Simulation summary

We ran HSE06 on Sc3AsSe3 (Pm-3m, cubic) and found that its theoretical least direct gap is 0.24 eV. When AgSeO3 (P2_1/m, monoclinic) (cell parameters taken from AgTeO3) is calculated with HSE06 (remark: without LO-TO splitting), the top optical phonon is 872 cm⁻¹. We ran r²SCAN+rVV10 on AgZnInSe3 (Cm, monoclinic) and found that its lattice thermal conductivity along a at 300 K by the Boltzmann equation in r2SCAN is 1.29 W/(m K), its lattice thermal conductivity along b at 300 K by the Boltzmann equation in r2SCAN is 1.58 W/(m K), its lattice thermal conductivity along c at 300 K by the Boltzmann equation in r2SCAN is 1.27 W/(m K), its free path beyond which half of the heat is carried at 300 K by the Boltzmann equation in r2SCAN is 14.0 nm, its mean lattice thermal conductivity with one isotope of each element at 300 K by the Boltzmann equation in r2SCAN is 1.39 W/(m K) and its share of the heat-carrying phonons' scattering that is by four-phonon collisions at 300 K by the Boltzmann equation in r2SCAN is 38.1 %. When Li2Sr8B20O36(B2O5)(OH)2 (P-1, triclinic) is calculated with r2SCAN, the shear modulus is 48.5 GPa, the Young's modulus is 121 GPa, the Poisson ratio is 0.25, the density is 3.42 g/cm³, the hydrostatic bulk modulus is 78.5 GPa and the universal anisotropy index is 0.93. When CuZn10GaS12 (P31m, trigonal) is calculated with r²SCANh, the energy of formation is -0.95 eV per atom. We ran r2SCAN on Ca5Al2 (Ibam, orthorhombic) and found that its colour CIELAB (L*) is 82, its colour CIELAB (a*) is -2, its colour CIELAB (b*) is 2 and its colour CIELAB (C*) is 3. We ran r2SCAN on TlSn2SbO8 (Cmmm, orthorhombic) and found that its electrons per atom (filled shells, O 2p) is 5.0 and its band centre from the valence band top (filled shells, O 2p) is -2.52 eV. We ran SevenNet-0+D3(BJ) (machine-learned potential) on InAl3N3P (Pm) (-1.5% biaxial strain in the (001) plane) and found that its energy relative to the unstrained cell is 3.475 meV/atom and its mean in-plane stress, positive in tension is -2.688 GPa. When AuAsTe (P-1, triclinic) is calculated with r²SCAN+rVV10, the elastic constant (C24) is -13.6 GPa, the elastic constant (C25) is -3.6 GPa, the elastic constant (C26) is 3.0 GPa, the elastic constant (C34) is -3.1 GPa, the elastic constant (C35) is -11.7 GPa and the elastic constant (C36) is 1.4 GPa. We ran vdW-DF-cx on SNF3 (Pnma) (remark: doubtful: it includes the strain energy of another functional's geometry) and found that its energy of formation is -0.92 eV per atom. When ordered Ti2Ga2.5Al0.5 (P4/m, tetragonal) is calculated with r2SCAN, the quadrupole coupling size (Al) is 8.25 MHz and the highest NQR line (Al) is 2.47 MHz. We ran r2SCAN on the 99Ru nuclear gamma resonance (NGR) spectrum of CrRu3 (Pmm2, orthorhombic) and found that its mean isomer shift against Ru metal is 0.07 mm/s. When LaRh2GaSn (P4/nmm, tetragonal) is calculated with r2SCAN, the plasma frequency is 3.54 eV, the rms Fermi velocity is 3.42 ×10⁵ m/s, the resistivity times mean free path is 15.2 ×10⁻¹⁶ Ω m², the lowest plasma frequency is 2.67 eV, the highest plasma frequency is 3.91 eV and the resistivity times mean free path along best axis is 12.3 ×10⁻¹⁶ Ω m². When KAg3In2 (Cmcm, orthorhombic) is calculated with PBEsol, the phonon-limited resistivity at 300 K along the best direction is 21.66 μΩ cm, the ratio of the highest to the lowest resistivity by direction is 7.63, the phonon-limited resistivity at 77 K by Ziman's formula is 9.31 μΩ cm, the rise of the phonon-limited resistivity with temperature at 300 K is 0.340 % per K, the Drude lifetime of the electrons at 300 K is 10.8 fs and the plasma energy in PBEsol is 3.34 eV. We ran N12 on ordered TiSe0.5S0.5 (P-3m1, trigonal) ((2+2) SL) and found that its volume is 15.0 Å³ per atom. When ordered Mg0.4Zn0.6Se0.8Te0.2 (Imm2, orthorhombic) (at a pressure of 4 GPa) is calculated with TPSSh, the theoretical band gap is 2.32 eV. We ran MS-B86bl on ordered Hg0.5Zn0.5Se0.5Te0.5 (Pmn2_1, orthorhombic) (+1% [100] uniaxial strain) and found that its density of states within about 0.2 eV of the Fermi level is 0.021 states/eV per atom. When MnFeIrSi (F-43m, cubic) is calculated with r2SCAN, the mean Bader basin volume (Mn) is 9.2 Å³, the mean Bader basin volume (Fe) is 10.8 Å³, the mean Bader basin volume (Ir) is 18.7 Å³ and the mean Bader basin volume (Si) is 10.6 Å³. We ran BEEF-vdW on Sr2AsBr (R-3m, rhombohedral) and found that its volume is 34.6 Å³ per atom. When indium titanate (In2TiO5) (Pnma, orthorhombic) is calculated with r2SCAN, the thermal expansion at 300 K (a) is 6.4 ppm/K, the thermal expansion at 300 K (b) is 4.5 ppm/K and the thermal expansion at 300 K (c) is 8.5 ppm/K. We ran r²SCAN shifted to the HSE06 gap on KSbO3 (Pn-3) and found that its refractive index at long wavelengths is 1.76, its electronic permittivity is 3.11, its refractive index at 589 nm is 1.79, its Abbe number is 38, its onset of direct absorption at 1 per μm is 4.27 eV and its theoretical onset above band gap is 0.39 eV. When K2SrNb6Cl18 (R-3, rhombohedral) is calculated with r2SCAN, the energy of formation is -1.82 eV per atom. When Ba2ZnO3(001) deposited on BaO(100) is calculated with r²SCAN+rVV10 with HSE06 band edges, the valence offset (film less substrate) is -0.675 eV and the conduction offset (film less substrate) is 0.567 eV. When thorium nitride bromide (ThNBr) (P4/nmm, tetragonal) is calculated with r²SCAN+rVV10, the quadrupole coupling size (N) is 0.292 MHz, the highest NQR line (N) is 0.219 MHz, the field gradient Vzz (Br) is -2.40 ×10²¹ V/m², the field gradient's asymmetry (Br) is 0.00, the quadrupole coupling size (Br) is 17.9 MHz and the highest NQR line (Br) is 8.95 MHz. We ran r²SCAN+rVV10 on Na3CuCl6 (R-3m, rhombohedral) and found that its volume is 24.7 Å³ per atom. When cubic LaAlO3(110)/Sb2S3(101) is calculated with r²SCAN+rVV10, the work of separation is 0.65 J/m², the shortest distance across is 2.09 Å and the interface dipole is -0.61 eV. We ran BEEF-vdW on Ca2CdTe2S (Immm, orthorhombic) and found that its mean electron mass is 0.65 electron masses. When PtP2S6 (C2, monoclinic) is calculated with r²SCAN+rVV10, the hole density of states mass is 3.7 m_e, the effective density of valence states at 300 K is 1.8e+20 per cm³ and the distance to the next valence band is 0.06 eV. We ran HSE06 on WMnCrAl (F-43m, cubic) (remark: doubtful) and found that its energy of formation is 0.15 eV per atom. When β-silver aluminium oxide is calculated with r2SCAN, the strongest Raman line is 130 cm-1, the strongest Raman line percent of area is 21, the strongest Raman line efficiency is 19 ×10⁻⁹ per cm per sr, the total Raman efficiency is 92 ×10⁻⁹ per cm per sr and the mean electronic permittivity is 3.85. When the Ta3N5(011)–Rh(111) interface is calculated with r²SCAN+rVV10 (remark: this method failed its lab check), the work of separation is 2.10 J/m², the work of adhesion (at most twice the metal's surface energy) is 2.10 J/m² and the contact angle is 102 degrees. We ran r²SCAN+rVV10 on La6NSe3S2 (C2/m, monoclinic) and found that its mean Bader charge (La) is 1.56 e, its mean Bader charge (N) is -1.91 e, its mean Bader charge (Se) is -1.42 e and its mean Bader charge (S) is -1.59 e.